DFT results

r2SCAN meta-GGA gives Mg₅NiPd₂In₂ [P4/mbm] a Ni 3d contribution to N(E_F) in states per eV per Ni atom of 0.39, a Pd 4d contribution to N(E_F) in states per eV per Pd atom of 0.11, an In 5s contribution to N(E_F) in states per eV per In atom of 0.094 and an In 5p contribution to N(E_F) in states per eV per In atom of 0.45.